Compound & Space group & Theory & Result \\
\hline
Cs$_2$KBP$_2$ & R-3m, #166 & r²SCAN+rVV10 & ρ$_{calc}$ 3.24 g/cm3; signed distance to the hull of all other phases (positive above) 44 meV per atom; atomization energy per atom 3.18 eV per atom \\
NaLaO$_2$ (sodium lanthanum oxide) & Pmmn, #59 & r²SCAN & ρ$_{calc}$ 5.01 g/cm3; signed distance to the hull of all other phases (positive above) 27 meV per atom; atomization energy per atom 5.54 eV per atom \\
Ta$_2$NiP & Amm2, #38 & r²SCAN & ρ$_{calc}$ 13.16 g/cm3; atomization energy per atom 6.72 eV per atom; density of states at the Fermi energy 0.391 per eV per atom \\
monoclinic LiFeBO$_3$ & - & r²SCAN+U & ρ$_{calc}$ 3.43 g/cm3; signed distance to the hull of all other phases (positive above) 3 meV per atom \\
LaPtBr & P4/nmm & r²SCAN+rVV10 & ρ$_{calc}$ 9.13 g/cm3; signed distance to the hull of all other phases (positive above) 50 meV per atom; atomization energy per atom 5.57 eV per atom; density of states at the Fermi energy 0.33 per eV per atom \\
UAu2Si2 & I4/mmm & r²SCAN & ρ$_{calc}$ 12.19 g/cm3; signed distance to the hull of all other phases (positive above) -46 meV per atom; atomization energy per atom 4.73 eV per atom; density of states at the Fermi energy 0.33 per eV per atom \\
ZnCrF$_7$ & Imma, #74 & r²SCAN+U & ρ$_{calc}$ 3.34 g/cm3; signed distance to the hull of all other phases (positive above) 13 meV per atom \\
Th$_2$Ru$_3$Ir$_3$B$_4$ & Imm2, #44 & r²SCAN & ρ$_{calc}$ 14.07 g/cm3; signed distance to the hull of all other phases (positive above) 5 meV per atom; atomization energy per atom 7.11 eV per atom; density of states at the Fermi energy 0.29 per eV per atom \\
HfTi$_2$C & Cmmm, #65 & GGA-PBEsol & ρ$_{calc}$ 7.83 g/cm3; density of states at the Fermi energy 0.82 per eV per atom \\
LiAuS & Fddd, #70 & r²SCAN & ρ$_{calc}$ 6.85 g/cm3; signed distance to the hull of all other phases (positive above) -6 meV per atom; atomization energy per atom 3.48 eV per atom \\
KBaTa$_2$O$_6$ & Fm-3m, #225 & r²SCAN & ρ$_{calc}$ 7.97 g/cm3; signed distance to the hull of all other phases (positive above) 1 meV per atom; atomization energy per atom 6.65 eV per atom; density of states at the Fermi energy 0.18 per eV per atom \\
Re$_3$Se$_4$Cl & P-1, #2 & r²SCAN+rVV10 & ρ$_{calc}$ 8.49 g/cm3; signed distance to the hull of all other phases (positive above) -35 meV per atom; atomization energy per atom 5.09 eV per atom \\
MgSiAs2 & P21 & r²SCAN & ρ$_{calc}$ 3.58 g/cm3; signed distance to the hull of all other phases (positive above) 14 meV per atom; atomization energy per atom 3.44 eV per atom \\
KBS2O8 & P1 & r²SCAN & ρ$_{calc}$ 2.64 g/cm3; atomization energy per atom 4.69 eV per atom \\
LiCaAs & Pnma, #62 & r²SCAN & ρ$_{calc}$ 3.30 g/cm3; atomization energy per atom 3.41 eV per atom \\
anti-Ruddlesden–Popper Ca4As2O & I4/mmm & r²SCAN & ρ$_{calc}$ 3.42 g/cm3 \\